Calculated properties

formula & space group & method & remark & result \\
\hline
Y2ScAlN & P4/mmm & r2SCAN & - & compression modulus 99 GPa \\
TiW2Ir9 & P4/mmm & r2SCAN & metallic, and in good metals electrons carry most of the heat & bulk-to-shear modulus ratio 1.53; speed of sound (longitudinal) 5.67 km s⁻¹; shear wave velocity 3.35 km s⁻¹; average speed of sound 3.71 km s⁻¹; θD 454 K; glass limit of κ_lat 1.2 W m-1 K-1 \\